Simulation summary

## Hf2MoFe5B2 (P4/mbm)
DFT (r2SCAN) results
size of the Mo NMR quadrupolar coupling CQ: 0.582 MHz
position of the highest-frequency peak in the molybdenum NQR spectrum: 0.171 MHz
EFG Vzz (B): -0.10 ×10²¹ V/m²
B quadrupolar asymmetry parameter ηQ: 0.81
size of the B NMR quadrupolar coupling CQ: 0.100 MHz
position of the highest-frequency peak in the boron NQR spectrum: 0.055 MHz